Simulation summary

| formula | symmetry | system | theory | remark | result |
|---|---|---|---|---|---|
| Li3PO4 | Pnma | +2% biaxial strain in the (010) plane | DFT (PBEsol) | - | strain energy Es 2.760 meV per atom; average in-plane stress (tensile positive) 2.250 GPa |
| MoPd3 | R-3m | +4.5% shear strain between [1-100] and [11-20] | EAM (force field) | - | strain energy Es 4.096 meV per atom; shear stress component 1.914 GPa |
| keatite (SiO2) | - | +1.2% shear strain between [001] and [110] | DFT (PBEsol) | - | strain energy Es 0.168 meV per atom; shear stress component 0.271 GPa |
| In2AlN3 | I-4m2 | -0.75% biaxial strain in the (001) plane | DFT (PBEsol) | - | strain energy Es 0.913 meV per atom; average in-plane stress (tensile positive) -1.312 GPa |
| AgNiI4 | C2 | +4.5% shear strain between [010] and [100] | PET-OMat-S+D3(BJ) (machine-learned potential) | doubtful | strain energy Es 1.719 meV per atom; shear stress component 0.372 GPa |
| SiGe | Fmmm | -0.5% biaxial strain in the (001) plane | Tersoff (force field) | doubtful: it relaxed to a cell whose proportions differ from the given one's by over 8% | strain energy Es 0.537 meV per atom; average in-plane stress (tensile positive) -0.767 GPa |
| zinc-blende GaN | F-43m | -1.6% biaxial strain in the (001) plane | GFN1-xTB (tight binding) | - | strain energy Es 3.142 meV per atom; average in-plane stress (tensile positive) -2.462 GPa |
| FeCo5Li2 | I4/mmm | -2.4% uniaxial strain along [100], other dimensions held | DFT (PBEsol) | doubtful | strain energy Es 5.417 meV per atom |
| SiTe | Cmc21 | -1% biaxial strain in the (010) plane | r2SCAN+D4 | - | strain energy Es 1.856 meV per atom; average in-plane stress (tensile positive) -1.038 GPa |
| LiMgFeO3 | Imm2 | +1.5% uniaxial strain along [001] | rigid-ion Morse (force field) | - | strain energy Es 1.408 meV per atom; uniaxial stress (tension positive) 3.399 GPa |
| alpha-GeSe | Pnma | -1% biaxial strain in the (001) plane | r2SCAN+rVV10 | - | strain energy Es 0.820 meV per atom; average in-plane stress (tensile positive) -0.549 GPa |
| Sr2Ni6Sn | C2/m | +1% uniaxial strain along [100] | SevenNet-l3i5 (machine-learned potential) | - | strain energy Es 0.277 meV per atom; uniaxial stress (tension positive) 0.497 GPa |
| β-InSe | P63/mmc | +1% uniaxial strain along [11-20], other dimensions held | rVV10 | - | strain energy Es 0.546 meV per atom; uniaxial stress (tension positive) 0.571 GPa |
| Ru4Si3Ge | R3 | +2.4% uniaxial strain along [1-100], other dimensions held | DFT (r2SCAN) | - | strain energy Es 8.472 meV per atom; uniaxial stress (tension positive) 8.242 GPa |
| Ta2Co | I4/mcm | +2% biaxial strain in the (110) plane, other dimensions held | DFT (PBEsol) | - | strain energy Es 18.86 meV per atom; average in-plane stress (tensile positive) 9.624 GPa |
| CdZn4SeTe4 | R3m | +2.4% biaxial strain in the (10-10) plane, other dimensions held | PET-MAD-S 1.6 (machine-learned potential) | - | strain energy Es 10.76 meV per atom; average in-plane stress (tensile positive) 2.391 GPa |
| Ta6FeP2 | P-62m | +2.25% shear strain between [1-100] and [11-20] | PET-OMat-S (machine-learned potential) | - | strain energy Es 2.337 meV per atom; shear stress component 2.175 GPa |
| Na2LiTlI4 | Cmmm | +1% biaxial strain in the (010) plane | DFT (PBEsol) | - | strain energy Es 0.763 meV per atom; average in-plane stress (tensile positive) 0.391 GPa |
| TaPd | P4/nmm | -1% uniaxial strain along [100] | PET-OMat-S (machine-learned potential) | - | strain energy Es 0.085 meV per atom; uniaxial stress (tension positive) -0.207 GPa |
| Ga4Al3P3Sb4 | R3m | -0.8% biaxial strain in the (0001) plane | DFT (PBEsol) | - | strain energy Es 1.452 meV per atom; average in-plane stress (tensile positive) -1.110 GPa |
| In3GaTe3Se | Cm | +0.75% uniaxial strain along [010] | PET-OMAD-S (machine-learned potential) | - | strain energy Es 0.201 meV per atom; uniaxial stress (tension positive) 0.334 GPa |
| Al2PSb | R3m | -3% biaxial strain in the (10-10) plane | DFT (r2SCAN) | - | strain energy Es 20.73 meV per atom; average in-plane stress (tensile positive) -4.588 GPa |
| Mg5ZnS2Te4 | P3m1 | +1.2% biaxial strain in the (0001) plane | AM05 | - | strain energy Es 1.941 meV per atom; average in-plane stress (tensile positive) 0.884 GPa |
| Co3Ni3Cu2 | Pmn21 | +1.5% shear strain between [010] and [100] | EAM (force field) | - | strain energy Es 0.436 meV per atom; shear stress component 0.825 GPa |